[r2SCAN with HSE06 band edges] aluminum orthovanadate (C2/m, monoclinic), Si(V) center (remark: further charges may be stable): emission linewidth at room temperature for electron capture by the 0 charge state = 0.69 eV
[r2SCAN+rVV10 with HSE06 band edges] InSbS (C2/m), Sb vacancy: emission linewidth at room temperature for electron capture by the 0 charge state = 0.25 eV
[r2SCAN with HSE06 band edges] CrVO4-type indium orthophosphate (Cmcm, orthorhombic), C(O) center, site 8f at 0 0.25 0.06: emission linewidth at room temperature for electron capture by the +2 charge state = 0.93 eV
[r2SCAN with HSE06 band edges] Li2O (Fm-3m), Na on Li's site: emission linewidth at room temperature for electron capture by the +1 charge state = 0.69 eV
[r2SCAN with HSE06 band edges] Hf2ON2 (P1), Nb on Hf's site, site 1a at 0.51 0.0 0.49: PL band width W(300 K) for hole capture by the 0 state = 0.51 eV
[r2SCAN with HSE06 band edges] ordered CaSe0.2S0.8 (C2/m, monoclinic), v(Se) center (remark: further charges may be stable): emission linewidth at room temperature for electron capture by the +2 charge state = 0.41 eV
[r2SCAN with HSE06 band edges] LuGG garnet, O(i) center: PL band width W(300 K) for hole capture by the -2 state = 0.68 eV
[r2SCAN+rVV10 with HSE06 band edges] Ca2SiSe4 (Pnma), Li on Ca's site, site 4c at 0.23 0.25 0.48 (remark: further charges may be stable): emission linewidth at room temperature for electron capture by the 0 charge state = 0.44 eV
[r2SCAN+rVV10 with HSE06 band edges] CdCON2H4Cl2 (P-1, triclinic), In(Cd) center (remark: further charges may be stable): PL band width W(300 K) for hole capture by the -1 state = 0.67 eV
[r2SCAN with HSE06 band edges] barium tetragermanate-type BaSi4O9 (P321, trigonal), Cr(Si) center, site 6g at 0.15 0.66 0.41: PL band width W(300 K) for hole capture by the -1 state = 0.79 eV
[r2SCAN with HSE06 band edges] CaF2 (Pnma), Li on Ca's site: emission linewidth at room temperature for electron capture by the 0 charge state = 1.07 eV
[r2SCAN with HSE06 band edges] Li5TaO5 (C2/m, monoclinic), N(O) center, site 2d at 0 0.5 0.5: emission linewidth at room temperature for electron capture by the 0 charge state = 0.76 eV
[r2SCAN with HSE06 band edges] potassium lithium yttrium fluoride (P21/c, monoclinic), F(i) center: emission linewidth at room temperature for electron capture by the 0 charge state = 1.00 eV
[r2SCAN with HSE06 band edges] Li2SrGeS4 (I-42m, tetragonal), Al(Ge) center: emission linewidth at room temperature for electron capture by the 0 charge state = 0.53 eV
[r2SCAN with HSE06 band edges] nowackiite (Cu6Zn3As4S12), Se(As) center, site 9b at 0.16 0.12 1.0 (remark: further charges may be stable): emission linewidth at room temperature for electron capture by the 0 charge state = 0.28 eV
[r2SCAN with HSE06 band edges] magnesium ditantalate (P42/mnm, tetragonal), N(O) center, site 4f at 0.31 0.31 0 (remark: further charges may be stable): emission linewidth at room temperature for electron capture by the 0 charge state = 0.77 eV
[r2SCAN with HSE06 band edges] Ba2SrTeO6 (R-3, rhombohedral), K(Ba) center: emission linewidth at room temperature for electron capture by the 0 charge state = 0.72 eV
[r2SCAN with HSE06 band edges] Tm4O4(BO3)Cl (P21/c, monoclinic), Cl(O) center, site 4e at 0.18 0.12 0.28: PL band width W(300 K) for hole capture by the 0 state = 0.69 eV
[r2SCAN with HSE06 band edges] BaCuSeF (P4/nmm, tetragonal), Br(Se) center: PL band width W(300 K) for hole capture by the -1 state = 0.41 eV
[r2SCAN with HSE06 band edges] Ag2Ti4O9 (C2/m, monoclinic), Co(Ti) center, site 4i at 0.3 0 0.61: emission linewidth at room temperature for electron capture by the 0 charge state = 0.45 eV
[r2SCAN with HSE06 band edges] tetragonal barium titanium oxide (P4mm, tetragonal), La(Ti) center (remark: further charges may be stable; By its imaginary polar vibration the perfect crystal would distort at 0 K, and these numbers are for the undistorted form): emission linewidth at room temperature for electron capture by the 0 charge state = 0.65 eV
[r2SCAN with HSE06 band edges] SrZr4(PO4)6 (R-3, rhombohedral), N(O) center, site 18f at 0.0 0.18 0.09: emission linewidth at room temperature for electron capture by the 0 charge state = 0.88 eV
[HSE06] B-tantalum(V) oxide, Al(i) center: PL band width W(300 K) for hole capture by the +2 state = 0.65 eV
[r2SCAN+rVV10 with HSE06 band edges] Cd2ZnSe2S (Cmc21, orthorhombic), F(S) center: PL band width W(300 K) for hole capture by the -1 state = 0.38 eV